First-principles data

LiLuF4 [Pnma] by HSE06 hybrid DFT → calculated electronic band gap 9.79 eV; vs experimental value: LiLuF4 (scheelite, I41/a): band gap = 10.4 eV (single crystal)
Zr2Ir2BiAs [#6] by r2SCAN meta-GGA → E above hull 30 meV/atom, cohesion energy 6.03 eV per atom, mass per unit volume 11.36 g/cm^3, spin-orbit-corrected formation energy per atom -0.859 eV per atom
AgBO2 [Cc] by mBJ → calculated mBJ band gap indirectness (E_dir − Eg) 0.04 eV
Sr3SbI3 [#214] by r2SCAN meta-GGA → shear modulus 11 GPa, Young's modulus (Y) 27 GPa
Sr2Co(SeO3)2Cl2 [#14] by HSE06 hybrid DFT → calculated lowest direct bandgap 4.81 eV
CaSnS2 [P21/m], holes by r2SCAN + spin-orbit coupling (remark: The undoped crystal's own electrons and holes change the coefficient by 10 μV/K or more up to 10¹⁸ per cm³ at 900 K, and the second set's often at heavier doping and lower temperature too. Those values hang on the gap, and on giving electrons and holes the same relaxation time. r2SCAN usually makes a gap too narrow. HSE06 gives these bands a gap of 0.81 eV) → (S²σ/τ)_max at T = 600 K 19 ×10¹⁰ W/(m K² s), (S²σ/τ)_max at T = 900 K 35 ×10¹⁰ W/(m K² s)
RbHoO2(10-14)/lanthanum lutetium oxide (111) interface by r2SCAN+rVV10 → W_sep 1.31 J/m2, shortest interfacial contact distance 2.20 Å, interfacial dipole -0.641 eV
sodium zinc phosphate [#14], substitutional Mg on the Na site by r2SCAN with HSE06 band edges (remark: further charges may be stable) → zero-phonon energy for hole capture at a centre of charge 0 4.94 eV, E_rel (h⁺ capture at q = 0) 2.44 eV, average phonon energy ⟨ħω⟩ for hole trapping at a defect of charge 0 52 meV, lower bound on the electron–phonon coupling strength (Huang–Rhys S) for hole capture at defect charge 0 47.1, ΔEb (classical, nonradiative hole capture, q = 0) 0.64 eV, peak emission energy Eem for hole capture at charge 0 (if radiative) 2.50 eV
K3VO3S [P21/m], F on S's site by r2SCAN with HSE06 band edges → number of unpaired spins in charge state +1 0.00, number of unpaired spins in charge state 0 1, number of unpaired spins in charge state -1 0.00
Cs3La2BiSe6 [#12] by r2SCAN+rVV10 → dNN(Bi–Se) 2.98 Å, dNN(La–Se) 3.03 Å, dNN(Cs–Se) 3.59 Å
Rb2SeOF4 [#63] by r2SCAN meta-GGA → C44 8.3 GPa, C55 21.6 GPa, C66 10.6 GPa
GaAl2(PO4)3 [#5] by r2SCAN meta-GGA → C46 8.7 GPa
ordered Hf0.7Zr0.3 [#71] by r2SCAN meta-GGA → ΔHf 0.05 eV per atom
aluminum phosphide (110)/monoclinic alumina(100) interface by r2SCAN+rVV10 with HSE06 band edges → VBO (AlP − Al2O3) 2.60 eV, CBO (AlP − Al2O3) -1.77 eV
lithium borohydride [#62], using the r²SCAN-relaxed structure by RPA → energy required to separate the solid into free neutral atoms 3.08 eV per atom
a-(SiO2)0.642(La2O3)0.235(TiO2)0.123 by r2SCAN meta-GGA (remark: a learned potential made the glass) → static dielectric constant ε0 12.3
InTlF6 [R-3] by r2SCAN meta-GGA (remark: doubtful: it relaxed to a cell whose proportions differ from the given one's by over 8%) → conduction-band effective mass 0.53 m₀
Hf2Co3Si [#194] by r2SCAN meta-GGA → dNN(Co–Si) 2.37 Å, dNN(Hf–Co) 2.73 Å
C11H9N3O [#2] by r2SCAN+rVV10 → average Bader charge of C 0.37 e, average Bader charge of H 0.12 e, average Bader charge of O -1.23 e, average Bader charge of N -1.30 e
BaSrAsBr [#160] by r2SCAN+rVV10 → EFG tensor eigenvalue Vzz for Br -3.14 ×10²¹ V/m², (Vxx − Vyy)/Vzz at the Br site 0.00, Br NQCC (absolute value) 23.5 MHz, highest nuclear quadrupole resonance frequency of bromine 11.7 MHz
emplectite BiCuS2, Bi-site vacancy, at the chemical potential limit most favorable to the defect by r2SCAN+rVV10 with HSE06 band edges (remark: further charges may be stable) → ΔEf(q = +2) with the Fermi energy at the VBM 2.00 eV, ΔEf(q = +1) with the Fermi energy at the VBM 1.81 eV, ΔEf(q = -1) with the Fermi energy at the VBM 2.96 eV, ΔEf(q = -3) with the Fermi energy at the VBM 3.79 eV
LiF [Fm-3m], on the r2SCAN structure by diffusion Monte Carlo → energy required to separate the solid into free neutral atoms 4.44 eV per atom; vs experimental value: cohesive energy = 202.11 kcal/mol (single crystal, 0 K)
ordered Cs2CaTe1.5S0.5 [#8] by HSE06 hybrid DFT → highest phonon frequency at q = 0 for the cell used in the calculation 274.4 1/cm, mixing energy relative to Cs2CaTe2 and Cs2CaS2 in the Ibam structure 3.783 meV/atom
MnNiGa2 [P4/mmm] by r2SCAN meta-GGA → ρλ figure of merit along the worst transport axis 10.8 ×10⁻¹⁶ Ω m², current spin polarization 34 %